Computed values

| compound | space group | theory | remark | result |
|---|---|---|---|---|
| sodium zinc titanium oxide (Na2ZnTiO4) | #5 | r²SCAN | - | calculated density 3.34 g cm⁻³; E_compound − E_competing phases 29 meV atom⁻¹; energy of cohesion 4.84 eV atom⁻¹ |
| intermetallic In3W | #225 | GGA-PBEsol | - | electronic density of states near the Fermi level (within about 0.4 eV) 1.040 states/eV per atom; maximum zone-centre vibrational frequency of the computational cell 125.7 1/cm |
| mercuric hydride | #136 | GGA-PBEsol | - | incompressibility 14 GPa |
| Ce2N2Te | #139 | r²SCAN | - | calculated density 7.08 g cm⁻³; E_compound − E_competing phases -149 meV atom⁻¹; energy of cohesion 5.75 eV atom⁻¹ |
| ZrTa2N3 | P-3m1 | RPBE | - | calculated energy gap 0.0 eV |
| potassium tin bismuth arsenide (K3Sn3BiAs2) | #36 | r²SCAN with spin-orbit coupling | - | r²SCAN spin-splitting energy ΔE at the VBM 194 meV; fraction of the valence-band-edge spin texture along a single axis (r2SCAN) 100 %; overall proportion of VBM spin polarization along one axis from r2SCAN 98 %; CBM spin splitting (r2SCAN) 76 meV |
| lead cadmium sulfide (PbCdS2) | #166 | GGA-PBEsol | without LO-TO splitting | highest optical phonon frequency at Γ 251 1/cm |
| tantalum niobium molybdenum carbide (TaNbMoC2) | #160 | r²SCAN | - | lowest ω_opt(Γ) (< 0 if imaginary) 105.5 1/cm |